First-principles data

[r2SCAN meta-GGA] Sn₂Ni₂TiHf (Pm): E above hull = 9 meV per atom, atomisation energy per atom = 5.10 eV atom⁻¹, D_calc = 8.96 g/cm3, formation energy with SOC = -0.622 eV atom⁻¹
[r2SCAN meta-GGA] MgY₅La₆ (Immm): E_f = 0.02 eV atom⁻¹
[r2SCAN meta-GGA] Al₃YCaO₇ (P2₁) (remark: signs depend on the cell's orientation): second-harmonic generation coefficient d14 = 0.29 pm/V, second-harmonic generation coefficient d22 = 0.28 pm/V, second-harmonic generation coefficient d23 = -0.02 pm/V, second-harmonic generation coefficient d16 = -0.01 pm/V
[r2SCAN+rVV10] TiMnCs₂Se₄ (Fddd), T/K = 300: single-grain lattice thermal conductivity κl (a axis, 100 nm grain) = 1.2 W/(m K), κL ∥ b (within one 100 nm grain) = 0.35 W/(m K), single-grain lattice thermal conductivity κl (c axis, 100 nm grain) = 0.23 W/(m K)
[r2SCAN+rVV10] IrTl₂NaCl₆ (Fm3̄m): Cl NQR frequency ν_NQR (highest line) = 18.2 MHz
[r2SCAN+rVV10] V₂AlC (101̄0)/FeRh (110) junction: work of interfacial separation = 3.03 J/m2, shortest nearest-neighbour distance across the interface = 2.42 Å, contact potential = -0.476 eV
[HSE06 hybrid DFT] Nb₂YGe₂ (I4/mmm): E_f = -0.74 eV atom⁻¹
[r2SCAN meta-GGA] phosphorus replacing silicon at the interface between PdSi(001) and Si(111), 0.65×10¹⁴/cm² (remark: a nearly equal site gives another shift; the reference site may not be converged; an idealized interface; this method failed its lab check): segregation energy relative to bulk silicon = -0.64 eV, interface segregation energy with respect to a bulk-like site in PdSi = -1.04 eV
[MACE-MPA-0 (machine-learned potential)] Co₅Cu₃ (Pmm2): G_Hill = 71.26 GPa, modulus of elasticity (Hill average) = 187.4 GPa, Voigt-Reuss-Hill Poisson ratio ν_VRH = 0.315, polycrystalline P-wave velocity = 5.441 km s⁻¹, speed of sound (shear waves, polycrystal) = 2.829 km s⁻¹, Debye temperature from elastic wave velocities = 419.9 K
[r2SCAN+rVV10] C₁₄H₂₀O₃S (C2): effective mass of holes in the [101] direction = 8.4 m_0, hole effective mass mh* at 27° from the (001) normal = 17 m_0
[HSE06 hybrid DFT] BeCd₄S₅(132) (I4̄), top layer S, then Cd₄BeS₃, from the bulk band edges: surface electron affinity (EA) = 4.13 eV
[r2SCAN meta-GGA] In₃IrSr₃Ge₂ (P6̄2m): product of resistivity and electron mean free path along the least favourable axis = 37.6 ×10⁻¹⁶ Ω m²